[r²SCAN] Y2ScAg3 (space group P4/mmm): resistivity from phonons at 300 K (in the basal plane) = 20.36 μΩ cm, resistivity from phonons at 300 K (along c) = 22.90 μΩ cm, electron-phonon coupling constant λ = 0.357, electrons' mean free path at 300 K = 6.263 nm
[r²SCAN] Pd3Pt (space group #187): resistivity from phonons at 300 K (in the basal plane) = 17.32 μΩ cm, resistivity from phonons at 300 K (along c) = 30.07 μΩ cm, electron-phonon coupling constant λ = 0.759, electrons' mean free path at 300 K = 3.716 nm